DFT results

Formula; Space group; Functional; Remark; Result
InGa2NAs2; Imm2; PBEsol; -; "unit cell volume 238.6 Å³; number of formula units Z 2"
K3La2PaSe6; C2/m; r²SCAN+rVV10; -; "unit cell volume 744.2 Å³; number of atoms in the cell 24"
WRe6Pt; P-6m2; r2SCAN; -; "unit cell volume (8 atoms) 118.7 Å³; volume per atom 14.84 Å³"
NaCl-type copper monoxide; -; SevenNet-0 (machine-learned potential); -; "unit cell volume 76.08 Å³; number of formula units Z 4; volume per atom 9.510 Å³"
C10H5FN2; P-1; LDA; -; "unit cell volume 362.5 Å³; number of formula units Z 2; volume per atom 10.07 Å³"
CuTeAsSe; R3m; HSE06; -; "unit cell volume (hexagonal axes) 310.2 Å³; number of formula units Z 3"
Lu3As2Se; Immm; r2SCAN; -; "unit cell volume 271.3 Å³; number of atoms in the cell 12; volume per atom 22.61 Å³"
MgPd8As2; Cm; r2SCAN; -; "unit cell volume 342.3 Å³; number of formula units Z 2"
Ti2HfTaC2N2; C2/m; SevenNet-0 (machine-learned potential); -; "unit cell volume (32 atoms) 345.1 Å³; volume per atom 10.78 Å³"
PbCuPF; P4/mmm; PET-MAD-S 1.6 (machine-learned potential); -; unit cell volume (Z = 1) 76.48 Å³
TlAlPAs; P3m1; SevenNet-0 (machine-learned potential); -; "unit cell volume 314.9 Å³; number of atoms in the cell 12; volume per atom 26.24 Å³"
HfSbO4; C2/m; rev-vdW-DF2; -; "unit cell volume (12 atoms) 171.2 Å³; volume per atom 14.27 Å³"
MoSn3S7Te; P3m1; rev-vdW-DF2; -; "unit cell volume (12 atoms) 272.1 Å³; volume per atom 22.68 Å³"
PtPd3Au2; P4/mmm; PBEsol; -; unit cell volume (6 atoms) 92.33 Å³
La3LuO4Cl4; I4mm; SevenNet-l3i5 (machine-learned potential); -; "unit cell volume (Z = 2) 459.8 Å³; volume per atom 19.16 Å³"
Pb15TiO17; Pmm2; r²SCAN+rVV10; -; "unit cell volume (Z = 1) 615.4 Å³; volume per atom 18.65 Å³"
CdZnSe2; P-4m2; r2SCAN; -; "unit cell volume (4 atoms) 102.1 Å³; volume per atom 25.52 Å³"
Mo7Ru; Im-3m; rMS-RPBEl; -; unit cell volume (16 atoms) 246.1 Å³
HoY3O6; Ia-3; r²SCAN+rVV10; -; unit cell volume (Z = 8) 1181 Å³
nitratine (nitrate of soda); R-3c; r²SCAN+rVV10; -; "unit cell volume (hexagonal axes, Z = 6) 351.6 Å³; volume per atom 11.72 Å³"
Rh2AgZn3; P4/mmm; SevenNet-0 (machine-learned potential); -; unit cell volume (6 atoms) 88.76 Å³
Pb2TiS4; Pbam; r²SCAN+rVV10; -; "unit cell volume 333.8 Å³; number of formula units Z 2"
Co2NiGe2; R3m; LDA; -; "unit cell volume (hexagonal axes) 170.7 Å³; number of atoms in the cell 15"
YSc2InN4; P4mm; PBEsol; -; "unit cell volume 98.95 Å³; number of formula units Z 1"
Na4(N3)I3; R-3m; PBE; -; unit cell volume (hexagonal axes, Z = 3) 811.8 Å³
WMoS2Se2; P-6m2; GFN1-xTB (tight binding); -; "unit cell volume 109.2 Å³; number of atoms in the cell 6; volume per atom 18.20 Å³"
ScSI; Pmmn; r²SCAN+D3; -; "unit cell volume 177.1 Å³; number of formula units Z 2"
TaVO5; Cc; r2SCAN; -; "unit cell volume 401.0 Å³; number of atoms in the cell 28"
Na4Ag2BrCl5; Cmmm; PBEsol; -; "unit cell volume 523.2 Å³; number of formula units Z 2; volume per atom 21.80 Å³"
CdCl2 (cadmium dichloride); R-3m; PBE+D4; -; unit cell volume (hexagonal axes, 9 atoms) 225.5 Å³
AuPb2; I4/mcm; PBE; -; "unit cell volume 323.6 Å³; number of atoms in the cell 12"
PdTeI2; P2_1/m; LDA; doubtful: this method may have relaxed the cell to another structure than the given one; unit cell volume (Z = 2) 230.1 Å³